Calculated properties

ZrTi3 in P6/mmm
functional: r²SCAN
current spin polarisation (positive for majority spin): 0.00 %
minimum plasma energy ħω_p over all directions: 1.75 eV
plasma frequency maximized over polarization directions: 2.62 eV
resistivity–mean free path product: 26.4 10⁻¹⁶ Ω m²
ρλ figure of merit along the optimum axis: 18.4 10⁻¹⁶ Ω m²
resistivity–mean free path product along the least favorable axis: 33.8 10⁻¹⁶ Ω m²

Ag2SbTe in P-6m2
functional: r2SCAN+rVV10
current spin polarisation (positive for majority spin): 0.00 %
rms Fermi velocity: 9.55 10⁵ m/s
minimum plasma energy ħω_p over all directions: 6.24 eV
resistivity–mean free path product: 11.1 10⁻¹⁶ Ω m²
ρλ figure of merit along the optimum axis: 9.3 10⁻¹⁶ Ω m²
resistivity–mean free path product along the least favorable axis: 12.3 10⁻¹⁶ Ω m²

rhombohedral Ge₄O₃F₉ in R3
functional: r2SCAN+rVV10
current spin polarisation (positive for majority spin): -56 %
rms Fermi velocity: 1.50 10⁵ m/s
minimum plasma energy ħω_p over all directions: 0.28 eV
ωp (E ∥ a): 0.28 eV
b-axis plasma frequency: 0.28 eV
Drude plasma frequency for E ∥ c: 0.28 eV

ScHf3C4 in Pm-3m
functional: r²SCAN
current spin polarisation (positive for majority spin): 0.00 %
minimum plasma energy ħω_p over all directions: 5.04 eV
plasma frequency maximized over polarization directions: 5.04 eV
resistivity–mean free path product: 13.4 10⁻¹⁶ Ω m²
ρλ figure of merit along the optimum axis: 13.4 10⁻¹⁶ Ω m²
resistivity–mean free path product along the least favorable axis: 13.4 10⁻¹⁶ Ω m²

tetragonal Nb₄SiSb₂ in I4/mcm
functional: r2SCAN+rVV10
current spin polarisation (positive for majority spin): 0.00 %
rms Fermi velocity: 3.41 10⁵ m/s
minimum plasma energy ħω_p over all directions: 2.69 eV
resistivity–mean free path product: 18.9 10⁻¹⁶ Ω m²
ρλ figure of merit along the optimum axis: 14.3 10⁻¹⁶ Ω m²
resistivity–mean free path product along the least favorable axis: 22.6 10⁻¹⁶ Ω m²

cubic TaHf₃Ba₄O₁₂ in Im3̄m
functional: r²SCAN
current spin polarisation (positive for majority spin): 0.00 %
minimum plasma energy ħω_p over all directions: 2.55 eV
plasma frequency maximized over polarization directions: 2.55 eV
resistivity–mean free path product: 32.7 10⁻¹⁶ Ω m²
ρλ figure of merit along the optimum axis: 32.7 10⁻¹⁶ Ω m²
resistivity–mean free path product along the least favorable axis: 32.7 10⁻¹⁶ Ω m²

monoclinic Cu₂Sc₂P₃ in C2/m
functional: r²SCAN
current spin polarisation (positive for majority spin): 0.00 %
minimum plasma energy ħω_p over all directions: 0.95 eV
plasma frequency maximized over polarization directions: 1.53 eV
resistivity–mean free path product: 120.3 10⁻¹⁶ Ω m²
ρλ figure of merit along the optimum axis: 85.5 10⁻¹⁶ Ω m²
resistivity–mean free path product along the least favorable axis: 186.3 10⁻¹⁶ Ω m²